crystal & space group & system & functional & Seebeck coefficient at 300 K (doping 1e+18 per cm³) [μV/K] & Seebeck coefficient at 300 K (doping 1e+19 per cm³) [μV/K] & Seebeck coefficient at 300 K (doping 1e+20 per cm³) [μV/K] & Seebeck coefficient at 300 K (doping 1e+21 per cm³) [μV/K] \\
\hline
CuBSeS & No. 24 & p-type carriers & HSE06 + spin-orbit coupling & 463 & 276 & 144 & 83 \\